formula	space group	case	method	remark	calculated bandgap [eV]
HfNbCS	P-6m2	-	DFT-LDA	-	0.00
ZrVS2Se2	P-6m2	-	r²SCAN+rVV10	-	0.00
SnGe	P3m1	-0.75% biaxial strain in the (11-20) plane	HISS	-	0.37
CdZrN2	I41/amd	-	HSEsol	-	1.50
Be2GeO4	I-42d	-	DD-r²SCANH with spin-orbit coupling	-	7.81
Cd2TeSe	P3m1	-	HSE06 hybrid DFT	-	1.07
CsTa3O6(SeO3)2	P-3m1	-	HSE06 hybrid DFT	-	4.21
DyHfF7	P21	-	HSE06 hybrid DFT	4f levels left out	9.20